Sn3Ge3N8 in R-3m by PET-MAD-S 1.6 (machine-learned potential) => unit cell volume (hexagonal axes) 484.1 Å³, number of formula units Z 3
Rb2RuF8 in C2/m by r²SCAN => unit cell volume (22 atoms) 441.8 Å³
Ba3ZnO4 in Amm2 by GGA-PBEsol => volume of the unit cell 343.2 Å³, number of atoms in the cell 16
GaGeSiO6 in P2 by LDA => cell volume 144.5 Å³, number of formula units Z 1, volume per atom 16.05 Å³
Ca3Ga2Ge2 in C2/m by r²SCAN => volume of the conventional unit cell (14 atoms) 337.1 Å³
Ba3Ga4O9 in P-1 by PBE0 => cell volume V 537.6 Å³, number of atoms in the cell 32, volume per atom 16.80 Å³
Ir2N in P63/mmc by GGA-PBE => volume of the conventional unit cell (6 atoms) 72.40 Å³
Ni2CuSi4 in R-3m by r²SCAN => unit-cell volume (hexagonal axes, 21 atoms) 276.4 Å³
Bi4Ir2O11 in P-1 by r²SCAN => cell volume (Z = 2) 472.9 Å³
rhombohedral KO3I in R3m by MACE-MPA-0 (machine-learned potential) => unit cell volume (hexagonal axes) 288.6 Å³, number of atoms in the cell 15, volume per atom 19.24 Å³
Zr2Nb2Cu in I4/mmm by BLYP => unit cell volume (Z = 2) 197.4 Å³
ZrTaSi2 in Pmn21 by vdW-DF-cx => volume of the unit cell 130.4 Å³, number of atoms in the cell 8
SnGe2Si9 in Cm by PET-OMAD-S (machine-learned potential) => unit cell volume 514.6 Å³, number of atoms in the cell 24, volume per atom 21.44 Å³
NdY2O4Cl in P4/mmm by GGA-PBEsol => unit-cell volume 134.0 Å³, number of formula units Z 1
Pb2SnTiO6 in Pmm2 by PET-OMat-S (machine-learned potential) => unit cell volume 148.4 Å³, number of formula units Z 1
HfZrN2 in P321 by GGA-PBEsol => cell volume (12 atoms) 152.2 Å³, volume per atom 12.68 Å³
HfNi7 in P-6m2 by HSE (remark: doubtful: the cell isn't fully relaxed) => cell volume (8 atoms) 97.26 Å³, volume per atom 12.16 Å³
V6Mo in C2/m by r2SCAN+SOC => unit-cell volume (14 atoms) 190.1 Å³
ZnCO3·5H2O in P1 by r2SCAN+rVV10 => unit cell volume 163.4 Å³, number of formula units Z 1
K2GeSnBi2 in P3m1 by HSE => cell volume V 219.7 Å³, number of formula units Z 1
OsSi in Pm-3m by r2SCAN+rVV10 => volume of the conventional unit cell 25.16 Å³, number of atoms in the cell 2, volume per atom 12.58 Å³
MgWN2 in P63/mmc by GGA-PBE => cell volume 80.64 Å³, number of formula units Z 2
In2S3 in Fddd by GGA-PBEsol => unit cell volume 1812 Å³, number of formula units Z 16
HgZn2SSe2 in Imm2 by r²SCAN => cell volume 284.9 Å³, number of formula units Z 2
Bi2S3 in R-3m by LDA => unit cell volume (hexagonal axes) 370.0 Å³, number of formula units Z 3
Sc8B8N3Cl in R3m by r²SCAN => unit cell volume (hexagonal axes, 60 atoms) 673.8 Å³
Zr2Hf2S6TeSe in Cm by r2SCAN+D3(BJ) => unit cell volume 578.7 Å³, number of formula units Z 2, volume per atom 24.11 Å³
Mg3PI3 in Pm by GGA-PBEsol => cell volume 236.6 Å³, number of atoms in the cell 7
TaGe2 in Fddd by r²SCAN => cell volume V 388.6 Å³, number of atoms in the cell 24
TaRuNi4 in F-43m by r²SCAN (remark: doubtful) => unit-cell volume 287.0 Å³, number of atoms in the cell 24
AuAlO2 in P4/mmm by r2SCAN+D3(BJ) => volume of the conventional unit cell 49.66 Å³, number of formula units Z 1
La4Se3SAt4 in Cm by PET-MAD-S 1.6+D3(BJ) (machine-learned potential) => volume of the unit cell 911.9 Å³, number of formula units Z 2, volume per atom 37.99 Å³